Simulation summary

| Crystal | Case | Functional | Height between the outermost atoms [Å] | Mean outward shift of the defect site's first shell of neighbours [Å] | Largest shift of a host atom [Å] |
|---|---|---|---|---|---|
| Zr3S2Se3Te | neutral vacant zirconium site (next to 4 S and 2 Se) in a sheet, 27-atom cell | HSE06 | 3.664 | 0.350 | 1.214 |